Im-3m W(110) on top of Pca2<sub>1</sub> ZrO<sub>2</sub>(110), coincidence cell 2; r2SCAN+rVV10 (remark: this method failed a lab check: work of separation); ideal work of separation 2.14 J/m2
I4<sub>1</sub>/amd Mo<sub>2</sub>N(001) on top of Fm-3m PbS(100); r2SCAN+rVV10 (remark: this method failed a lab check: work of separation); ideal work of separation 1.61 J/m2
P-4m2 AlInP<sub>2</sub>(100) [zincblende (110)] on top of F-43m BN(110); r2SCAN+rVV10; ideal work of separation 0.594 J/m2; closest atomic contact across the interface 1.87 Å; potential step due to the interface dipole -0.101 eV
Au(111) coating on B-terminated aluminium diboride-type VB<sub>2</sub>(0001); r2SCAN+rVV10; ideal work of separation 2.48 J/m2; work of adhesion W<sub>ad</sub> (at most 2γ_metal) 2.45 J/m2; film–substrate separation 2.14 Å